First-principles data

Ga4CdSb4Se [R3m], Ga monovacancy, site 3a at 0 0 0.4, in the growth that favours it most
functional: r2SCAN+rVV10 with HSE06 band edges
remark: further charges may be stable
formation energy for EF in the middle of the band gap: 1.15 eV

hexagonal niobium diselenide (0001) on orthorhombic Ag2BaSnS4(001)
functional: r2SCAN+rVV10
remark: this method failed a lab check: work of separation
separation work: 0.317 J/m^2